Computed values

| compound | space group | case | measured | theory | remark | result |
|---|---|---|---|---|---|---|
| Mo3S8Ti | Pmm2 | - | - | GGA-PBEsol | - | DOS near E_F (about ±0.4 eV) 0.316 states/eV per atom |
| Ga2MnS4 | I-42m | - | - | r²SCAN | - | Mn 3d PDOS per atom integrated over occupied states 5.3; occupied Mn 3d band centre relative to the VBM -2.63 eV; Ga 4s PDOS per atom integrated over occupied states 1.0; occupied Ga 4s band centre relative to the VBM -7.99 eV; Ga 4p PDOS per atom integrated over occupied states 1.7; S 3p PDOS per atom integrated over occupied states 4.7 |
| C6H5Cl2NaO4S | P2_1/c | C monovacancy, 4e site (0.42, 0.07, 0.75), in equilibrium with the decomposition products of the host | - | r2SCAN+rVV10 with HSE06 band edges | further charges may be stable | formation energy with the Fermi level at midgap 0.62 eV |
| GaLa2Se | R-3m | - | - | MACE-MPA-0 (machine-learned potential) | - | formation energy from the elements -1.22 eV/atom |
| CrGaMnMo | F-43m | - | - | r²SCAN | - | avg. Bader vol. (Mo) 17.9 Å^3; avg. Bader vol. (Cr) 12.1 Å^3; avg. Bader vol. (Mn) 12.0 Å^3; avg. Bader vol. (Ga) 15.7 Å^3 |
| O2ScSn | R-3m | - | - | GAM | - | DOS near E_F (about ±0.4 eV) 0.126 states/eV per atom |
| Ba2F10V3 | C2/m | - | - | r2SCAN+U | - | avg. Bader vol. (Ba) 23.2 Å^3; avg. Bader vol. (V) 10.1 Å^3; avg. Bader vol. (F) 13.5 Å^3 |
| FeMnTiV | F-43m | - | - | r²SCAN | - | formation energy from the elements -0.15 eV/atom |
| AgHf2In3 | P4/mmm | - | - | r²SCAN | - | Im ε_inter at ħω = 3 eV 21; Im ε_inter at ħω = 5 eV 7.8 |
| GeNV3 | Cmcm | - | - | GGA-PBEsol | - | average volume per atom 11.5 Å^3/atom |
| CoRhY2Zn | Imm2 | - | - | r²SCAN | - | d(log moment)/d(log volume) 2.32; modulus of hydrostatic compression 94.6 GPa |
| C6H4CdN4S2 | P2_1/m | - | - | r2SCAN+rVV10 | - | elastic modulus c11 30.7 GPa; elastic modulus c12 4.0 GPa; elastic modulus c13 7.3 GPa; elastic modulus c22 38.7 GPa; elastic modulus c23 5.5 GPa; elastic modulus c33 15.8 GPa |
| La2Rh4PdSn3 | P-4m2 | - | - | r²SCAN | - | optical absorption per unit volume of a small spherical particle in water between 400 and 700 nm 16 μm²/μm³; optical absorption per unit volume of a small spherical particle in water between 700 and 1350 nm 5.2 μm²/μm³ |
| N8Na4Np3Zn | R-3m | - | - | r²SCAN | - | hole effective mass m_h* in the (001) plane 5.8 m_e; hole eff. mass (c direction) 11 m_e |
| Rb3Gd(PO4)2 | P-3m1 | - | - | r²SCAN | - | energy above the ground-state hull 0.0 meV per atom; E_coh 5.32 eV/atom; crystal density 4.33 g/cm³ |
| V5CrGa3N3 | C2/m | - | - | r2SCAN+DMFT at 600 K | - | magnetic-ion PDOS normalized to the total DOS at the poorer DMFT gap edge (0 when the gap is absent or determined by a wide band) 0.00 % |
| GaSbTi6 | Amm2 | - | - | r²SCAN | - | PDOS(E_F) of titanium 3d orbitals per eV per atom of Ti 0.79; PDOS(E_F) of gallium 4s orbitals per eV per atom of Ga 0.007; PDOS(E_F) of gallium 4p orbitals per eV per atom of Ga 0.21; PDOS(E_F) of antimony 5s orbitals per eV per atom of Sb 0.006; PDOS(E_F) of antimony 5p orbitals per eV per atom of Sb 0.078 |
| Ba2CaSSe3Sr | C2/m | C2/m ordering, 42% unlike pairs | - | HSE | - | average volume per atom 31.5 Å^3/atom |
| Rb3Np3TiS8 | R-3m | - | - | r2SCAN+rVV10 | - | magnetization 0.001 T |
| IrSeSi | P2_1/c | - | - | r²SCAN | - | Ir 5d PDOS per atom integrated over occupied states 8.0; occupied Ir 5d band centre relative to the VBM -2.93 eV; Si 3p PDOS per atom integrated over occupied states 2.5; occupied Si 3p band centre relative to the VBM -3.56 eV; Se 4p PDOS per atom integrated over occupied states 4.3; occupied Se 4p band centre relative to the VBM -3.80 eV |
| BeO(110) surface | P4_2/mnm | top layer a half-occupied layer of Be2O2, then Be, from the bulk band edges | BeO (P63mc): surface electron affinity 1.5 eV | HSE | - | conduction band minimum below the vacuum level -0.82 eV |
| CsI6Li2Sb | R-3 | - | - | r2SCAN+rVV10 | - | conduction-band effective mass 2.60 m_e |
| BCl12La7 | R-3 | - | - | r2SCAN+rVV10 | - | V_zz(B) 0.19 ×10²¹ V/m²; electric field gradient asymmetry η at the boron nucleus 0.00; B quadrupolar coupling constant C_Q (absolute value) 0.188 MHz; highest-frequency B NQR line 0.094 MHz |
| CaCoF7Sr | Pnma | calculated at 300 K | - | r2SCAN+U | - | lattice thermal conductivity 1.2 W m-1 K-1; isotopically pure lattice thermal conductivity 1.2 W m-1 K-1; lattice contribution to the thermal conductivity with 100 nm grains 1.1 W m-1 K-1; lattice contribution to the thermal diffusivity 0.46 mm²/s; isochoric volumetric heat capacity 2.51 MJ/(m³ K); heat-capacity-weighted mean anharmonic linewidth relative to frequency (%) 7.3 |
| AsBaGa | C2/m | - | - | r2SCAN+rVV10 | - | occupied As 4s band centre relative to E_F -11.01 eV; As 4p PDOS per atom integrated over occupied states 4.2; occupied As 4p band centre relative to E_F -2.90 eV |
| Ba2Bi4PdPt | Amm2 | - | - | r2SCAN+rVV10 | metallic, and in good metals electrons carry most of the heat | ratio of bulk modulus to shear modulus 2.81; v_l 2.95 km s⁻¹; shear-wave speed c_s 1.45 km s⁻¹; average elastic wave velocity v_m 1.63 km s⁻¹; T_D 155 K; glass limit of κ_lat 0.33 W m-1 K-1 |
| WSe2(0001) with a SrGd2O4(100) overlayer | - | - | - | r2SCAN+rVV10 | - | interfacial work of separation 0.396 J m⁻²; minimum interfacial distance 3.21 Å; interfacial dipole energy -0.436 eV |
| Ca3IrO6Sr | C2 | - | - | r²SCAN | - | electron density-of-states effective mass 12 m_e; effective density of states in the conduction band at 300 K 1e+21 per cm³; energy separation to the next conduction band of the same spin 0.00 eV; hole effective mass 5.4 m_e; valence-band density-of-states effective mass 8.2 m_e; effective valence band density of states (300 K) 5.8e+20 per cm³ |
| CsO6OsTa | Imma | - | - | r²SCAN | - | Ta quadrupolar coupling constant C_Q (absolute value) 1033 MHz; highest-frequency Ta NQR line 208 MHz |
| As3Ca2Cu4Sn | P-4m2 | - | - | r²SCAN | - | product of resistivity and electron mean free path along the least favourable axis 95.9 ×10⁻¹⁶ Ω m² |
| AgO8Ta3 | Ibam | - | - | r²SCAN | - | shear modulus 88 GPa; modulus of elasticity 233 GPa |
| LaCuO2(01-12) with a ZrSi2(010) overlayer | - | - | - | r2SCAN+rVV10 | - | minimum interfacial distance 1.63 Å; interfacial dipole energy 1.94 eV |